First-principles data

1. CuNiPd₄Sn₂ [Pmmm]: SevenNet-0 (machine-learned potential) cell volume 124.9 Å³, number of formula units Z 1, volume per atom 15.61 Å³
2. AuCo₂In [P4/mmm]: MACE-MPA-0 (machine-learned potential) cell volume (Z = 1) 60.03 Å³
3. SSc₃Si₂ [Pmma]: DFT (r2SCAN) cell volume 233.9 Å³, number of formula units Z 2
4. HNbPo₂ [R3m]: r2SCAN+D3(BJ) cell volume (hexagonal axes) 262.3 Å³, number of formula units Z 3